| Crystal | Space group | Method | E(VB) − E(VB−1) [eV] |
|---|---|---|---|
| Tl2BeSnTe4 | I-42m | r2SCAN+rVV10 | 0.38 |
| Al4GeS7 | Pmn21 | r2SCAN | 0.00 |
| Ag2Rh2TiS6 | C2/m | r2SCAN | 0.39 |
| K2Sr2TeO6 | C2/m | r2SCAN | 0.12 |